Cu5Ga in Pmmn by r2SCAN meta-GGA → volume of the unit cell 142.3 Å³, number of formula units Z 2, volume per atom 11.86 Å³
In3AlGa2N6 in P31m, #157 by GFN1-xTB (tight binding) → unit cell volume (Z = 1) 179.1 Å³, volume per atom 14.92 Å³
Li3Y3Se2O12 in Ia-3d, #230 by HSE06 hybrid DFT → unit cell volume (160 atoms) 1715 Å³
Sc3P in Cmcm, #63 by r2SCAN meta-GGA → volume of the conventional unit cell 328.5 Å³, number of atoms in the cell 16
CsRb2Ag3Sb2 in R-3m by r2SCAN+rVV10 → volume of the conventional unit cell (hexagonal axes, 24 atoms) 808.3 Å³
Mn2HgSeTe2 in Cm, #8 by HSE06 hybrid DFT (remark: not the ground state) → unit cell volume (Z = 2) 376.0 Å³
Ba2PdGe in Amm2, #38 by PET-MAD-S 1.6 (machine-learned potential) → unit cell volume (8 atoms) 256.8 Å³
CdCl2 in R-3m, #166 by r2SCAN+rVV10 → unit-cell volume (hexagonal axes, Z = 3) 221.5 Å³
TeSO4 in Ima2, #46 by r2SCAN meta-GGA → cell volume 357.1 Å³, number of formula units Z 4
PbCdI4 in P3m1, #156 by PET-OMat-S+D3(BJ) (machine-learned potential) → volume of the conventional unit cell 230.2 Å³, number of atoms in the cell 6
CdZnGa4O8 in F-43m, #216 by MACE-MPA-0 (machine-learned potential) → unit cell volume 635.9 Å³, number of formula units Z 4
GeScSbSe2Te2 in F222, #22 by PET-OMat-S (machine-learned potential) → volume of the conventional unit cell (28 atoms) 800.7 Å³
Fe2Co3Ni3 in R-3m, #166 by EAM (force field) → cell volume V (hexagonal axes) 270.7 Å³, number of atoms in the cell 24, volume per atom 11.28 Å³
TlMgSbBr6 in P312 by vdW-DF3-opt2 → cell volume 305.2 Å³, number of formula units Z 1
In2CuSn in P2_1/m, #11 by DFT (PBEsol) → unit-cell volume (Z = 2) 172.8 Å³, volume per atom 21.60 Å³
Li8PbCd3Sn4S15 in Pm, #6 by r2SCAN meta-GGA → cell volume (31 atoms) 733.1 Å³
C20H32CdN4O6S2 in P-1, #2 by r2SCAN+rVV10 → unit cell volume 561.0 Å³, number of formula units Z 1
2H-InCuO2 in P63/mmc by SCAN+rVV10 → conventional cell volume (Z = 2) 108.6 Å³, volume per atom 13.58 Å³
SnSiO4 in P63mc by DFT (PBEsol) → unit cell volume 269.8 Å³, number of formula units Z 2
CoGaNbO6 in C2, #5 by r2SCAN+U → conventional cell volume 387.0 Å³, number of formula units Z 4
Sr10As2Se7 in P-1 by r2SCAN meta-GGA → cell volume V 2427 Å³, number of atoms in the cell 76
SnSeS in Imma, #74 by DFT (PBE) → unit-cell volume 642.8 Å³, number of formula units Z 8
matlockite-type PbBrF by vdW-DF3-opt2 → volume of the unit cell 132.7 Å³, number of formula units Z 2, volume per atom 22.12 Å³
MgZnO2 in Cm by rigid-ion Morse (force field) → unit cell volume (16 atoms) 189.5 Å³
Cd3MnAs2I2 in P3m1, #156 by MACE-MPA-0 (machine-learned potential) → cell volume V (8 atoms) 270.6 Å³, volume per atom 33.83 Å³
Y4MgAg3 in Pmmm, #47 by r2SCAN meta-GGA → cell volume (8 atoms) 197.0 Å³
SrAlSi in P-6m2 by r2SCAN meta-GGA → volume of the conventional unit cell 74.61 Å³, number of atoms in the cell 3
InGeScTe3 in C2, #5 by r2SCAN meta-GGA → conventional cell volume 352.6 Å³, number of formula units Z 2
CeIr2Ga2 in I4/mmm, #139 by PET-OMat-S (machine-learned potential) → unit-cell volume (Z = 2) 185.0 Å³
Ga6B in P1, #1 by r2SCAN meta-GGA → unit cell volume 1351 Å³, number of formula units Z 11, volume per atom 17.55 Å³
Ta2CrIr in P4/mmm, #123 by r2SCAN-L → unit-cell volume (4 atoms) 62.02 Å³
C54 TiGe2 in Fddd, #70 by r2SCAN meta-GGA → volume of the unit cell (Z = 8) 379.4 Å³